Computed values

rev-vdW-DF2 run on orthorhombic Sn2SeTe in Pmn21, orthorhombic, under uniaxial strain of +2.4% in the [100] direction finished: electron effective mass m* = 0.20 m_0
r2SCAN+U run on Mg14MnCrO16 in Pmmm finished: electron effective mass m* = 0.83 m_0
DFT (r2SCAN) run on orthorhombic In2HfTeO8 in Cmmm, orthorhombic finished: electron effective mass m* = 0.35 m_0
HISS run on La2Zr2O7 in Fd-3m, -2% biaxial strain in the (001) plane finished: electron effective mass m* = 0.83 m_0
DFT (LDA) run on tetragonal AgCdPS4 in I-4, tetragonal, in the unit cell of NaCdPS4 finished: electron effective mass m* = 0.22 m_0
DFT (r2SCAN) run on cubic CuAl5Se8 in F-43m, cubic finished: electron effective mass m* = 0.19 m_0
rVV10 run on C6H2Cl2O4 in P21/c, at 1.5 GPa finished: electron effective mass m* = 2.94 m_0
r2SCAN+U+rVV10 run on monoclinic MgMn2Br6 in C2/m, monoclinic finished: electron effective mass m* = 2.00 m_0
DFT (r2SCAN) run on tetragonal CdMg4SSe4 in I-4m2, tetragonal finished: electron effective mass m* = 0.22 m_0
r2SCAN+U run on tetragonal GaTaVO6 in P42nm, tetragonal finished: electron effective mass m* = 14.00 m_0
r2SCAN+U run on KMgUCl6 in P-31c finished: electron effective mass m* = 11.00 m_0
DFT-PBEsol run on rhombohedral InAl4N5 in R3m, rhombohedral finished: electron effective mass m* = 0.28 m_0